| Formula | Symmetry | Theory | Conventional cell volume (40 atoms) [Å³] | Volume per atom [Å³] |
|---|---|---|---|---|
| ScK3Cl6 | #225 | DFT-r2SCAN | 1252 | 31.30 |